Computed values

DFT-LDA gives monoclinic Ti$_3$Al$_7$(110) surface [C2/m, #12] (3.7 Å film) (remark: doubtful: it includes the strain energy of another functional's geometry) a surface energy γ of 2.01 J/m^2.

HSE06 hybrid DFT gives triclinic ordered FeI$_{2.5}$Br$_{0.5}$ [P1, #1] a calculated E$_g$ of 1.90 eV.